Calculated properties

LaS₆Y₃ in P2₁/m, T/K = 600 by r²SCAN -> size of cubic forces relative to harmonic forces in per cent for classical thermal motion 24, 4ph percentage of the scattering rate of heat-carrying modes 8, off-diagonal contribution to lattice thermal conductivity in percent 17
CoMg₃O₄ in Cmmm, T/K = 300 by r2SCAN+U -> size of cubic forces relative to harmonic forces in per cent for classical thermal motion 13, 4ph percentage of the scattering rate of heat-carrying modes 7, off-diagonal contribution to lattice thermal conductivity in percent 2
MnGeO3 in C2/c, at 600 K by r2SCAN+U -> size of cubic forces relative to harmonic forces in per cent for classical thermal motion 22, 4ph percentage of the scattering rate of heat-carrying modes 12, off-diagonal contribution to lattice thermal conductivity in percent 22
PbCl2-type ThS2 in Pnma, at 300 K by r²SCAN -> size of cubic forces relative to harmonic forces in per cent for classical thermal motion 15, 4ph percentage of the scattering rate of heat-carrying modes 11, off-diagonal contribution to lattice thermal conductivity in percent 7
ZrNI in R-3m, at 300 K by r2SCAN+rVV10 -> size of cubic forces relative to harmonic forces in per cent for classical thermal motion 13, 4ph percentage of the scattering rate of heat-carrying modes 4, off-diagonal contribution to lattice thermal conductivity in percent 1
Nd₄O₇Se₃Si₂ in I4₁/amd, T/K = 600 by r²SCAN -> size of cubic forces relative to harmonic forces in per cent for classical thermal motion 20, 4ph percentage of the scattering rate of heat-carrying modes 27, off-diagonal contribution to lattice thermal conductivity in percent 55
Sr5CaO6 in C2/m, at 600 K by r²SCAN -> size of cubic forces relative to harmonic forces in per cent for classical thermal motion 21, 4ph percentage of the scattering rate of heat-carrying modes 14
La₄N₂Te₃ in C2/m, T/K = 300 by r2SCAN+rVV10 -> size of cubic forces relative to harmonic forces in per cent for classical thermal motion 15, 4ph percentage of the scattering rate of heat-carrying modes 9, off-diagonal contribution to lattice thermal conductivity in percent 5
potassium lanthanum sulfide in R3̄m, T/K = 300 by r2SCAN+rVV10 -> size of cubic forces relative to harmonic forces in per cent for classical thermal motion 21, 4ph percentage of the scattering rate of heat-carrying modes 8, off-diagonal contribution to lattice thermal conductivity in percent 2
GeO in P212121, at 300 K by r²SCAN -> size of cubic forces relative to harmonic forces in per cent for classical thermal motion 18, 4ph percentage of the scattering rate of heat-carrying modes 6, off-diagonal contribution to lattice thermal conductivity in percent 9
O₈Si₂V₃ in Pc, T/K = 300 by r2SCAN+U -> size of cubic forces relative to harmonic forces in per cent for classical thermal motion 15, 4ph percentage of the scattering rate of heat-carrying modes 2, off-diagonal contribution to lattice thermal conductivity in percent 3
BCuSSe in I2₁2₁2₁, T/K = 300 by r²SCAN -> size of cubic forces relative to harmonic forces in per cent for classical thermal motion 16, 4ph percentage of the scattering rate of heat-carrying modes 7, off-diagonal contribution to lattice thermal conductivity in percent 2
CuLaTe₂ in P2₁/c, T/K = 300 by r2SCAN+rVV10 -> size of cubic forces relative to harmonic forces in per cent for classical thermal motion 21, 4ph percentage of the scattering rate of heat-carrying modes 10, off-diagonal contribution to lattice thermal conductivity in percent 13
FeSi-type ruthenium monosilicide in P2₁3, T/K = 300 by r²SCAN -> size of cubic forces relative to harmonic forces in per cent for classical thermal motion 13, 4ph percentage of the scattering rate of heat-carrying modes 4, off-diagonal contribution to lattice thermal conductivity in percent 1
GaNO₂Zn₂ in Cmc2₁, T/K = 600 by r²SCAN -> size of cubic forces relative to harmonic forces in per cent for classical thermal motion 26, 4ph percentage of the scattering rate of heat-carrying modes 15, off-diagonal contribution to lattice thermal conductivity in percent 3
MnSe₄Zn₃ in P4̄3m, T/K = 300 by r²SCAN -> size of cubic forces relative to harmonic forces in per cent for classical thermal motion 20, 4ph percentage of the scattering rate of heat-carrying modes 9, off-diagonal contribution to lattice thermal conductivity in percent 2
Ca₂N₃V in C2/c, T/K = 300 by r²SCAN -> size of cubic forces relative to harmonic forces in per cent for classical thermal motion 13, 4ph percentage of the scattering rate of heat-carrying modes 9, off-diagonal contribution to lattice thermal conductivity in percent 18
Cu₃NbSe₃Te in R3m, T/K = 600 by r²SCAN -> size of cubic forces relative to harmonic forces in per cent for classical thermal motion 28, 4ph percentage of the scattering rate of heat-carrying modes 15, off-diagonal contribution to lattice thermal conductivity in percent 3
3R-molybdenum(IV) selenide, T/K = 300 by r2SCAN+rVV10 -> size of cubic forces relative to harmonic forces in per cent for classical thermal motion 12, 4ph percentage of the scattering rate of heat-carrying modes 2, off-diagonal contribution to lattice thermal conductivity in percent 0.00
CoO₆RhSr₃ in C2/c, T/K = 300 by r2SCAN+U -> size of cubic forces relative to harmonic forces in per cent for classical thermal motion 15, 4ph percentage of the scattering rate of heat-carrying modes 18, off-diagonal contribution to lattice thermal conductivity in percent 25
GeHgSe₄Sr in Ama2, T/K = 300 by r2SCAN+rVV10 -> size of cubic forces relative to harmonic forces in per cent for classical thermal motion 21, 4ph percentage of the scattering rate of heat-carrying modes 24, off-diagonal contribution to lattice thermal conductivity in percent 28
Eu₅O₁₂Ru₂ in C2/m, T/K = 300 by r²SCAN -> size of cubic forces relative to harmonic forces in per cent for classical thermal motion 16, 4ph percentage of the scattering rate of heat-carrying modes 3, off-diagonal contribution to lattice thermal conductivity in percent 4
SrEr2S4 in Pnma, at 600 K by r²SCAN -> size of cubic forces relative to harmonic forces in per cent for classical thermal motion 25, 4ph percentage of the scattering rate of heat-carrying modes 12, off-diagonal contribution to lattice thermal conductivity in percent 17
RbDy2CuSe4 in Cmcm, at 300 K by r2SCAN+rVV10 -> size of cubic forces relative to harmonic forces in per cent for classical thermal motion 21, 4ph percentage of the scattering rate of heat-carrying modes 12, off-diagonal contribution to lattice thermal conductivity in percent 7